Simulation summary

Crystal & Space group & Functional & Remark & Result \\
\hline
HfRh & Pm-3m & r2SCAN+D3 & - & unit cell volume (Z = 1) 34.00 Å³ \\
Cs4SiSnZn2 & Amm2, orthorhombic & SevenNet-l3i5 (machine-learned potential) & doubtful: it relaxed to a cell whose proportions differ from the given one's by over 8% & conventional cell volume (16 atoms) 676.2 Å³ \\
As2NiW & P6_3/mmc, hexagonal & hybrid DFT (HSE06) & - & unit cell volume 119.7 Å³; number of formula units Z 2; volume per atom 14.97 Å³ \\
Ca4Nb2O9 & P3 & DFT (r2SCAN) & - & unit-cell volume 199.0 Å³; number of formula units Z 1 \\
S2Zr & R-3m, rhombohedral & HSE06+D3(BJ) & - & cell volume (hexagonal axes, 9 atoms) 196.8 Å³ \\
O6Ti2V & Pnnm, orthorhombic & hybrid DFT (HSE06) & - & unit cell volume (18 atoms) 192.9 Å³ \\
Ca2MgO6Te & Fm-3m, cubic & SevenNet-l3i5 (machine-learned potential) & - & cell volume 490.5 Å³; number of formula units Z 4 \\
Ti2S3Te & R-3m & DFT (PBE) & - & cell volume (hexagonal axes) 778.4 Å³; number of formula units Z 6 \\
Ba3Nb2O8 & R-3m, rhombohedral & DFT (r2SCAN) & - & conventional cell volume (hexagonal axes) 829.9 Å³; number of formula units Z 3 \\
Bi2S6Ta3 & P6_3/mcm, hexagonal & r2SCAN+rVV10 & - & conventional cell volume 491.9 Å³; number of atoms in the cell 22 \\
tetragonal CsO2 & I4/mmm, tetragonal & MACE-MPA-0 (a learned potential that was trained on PBE), at its own relaxed structure and not DFT's & - & volume of the unit cell 146.4 Å³; number of atoms in the cell 6; volume per atom 24.40 Å³ \\
HfMoO8TiW & Pm, monoclinic & PET-OMat-S (machine-learned potential) & - & unit cell volume (12 atoms) 145.9 Å³ \\